Simulation summary

FeB-type ZrGe(010)/trigonal SrSb2O6(10-11) interface | r2SCAN+rVV10 with HSE06 band edges (remark: this method failed a lab check: a barrier's change between two metals on one substrate) | φ_Bn 0.35 eV | φ_Bp 4.51 eV
CoAl on InAlP2(001) | r2SCAN with HSE06 band edges (remark: this method failed a lab check: a barrier's change between two contacts on one III–V crystal; this method failed a lab check: a barrier's change between two nitrides or other such compounds on Si or Ge) | φ_Bn 0.90 eV | φ_Bp 1.33 eV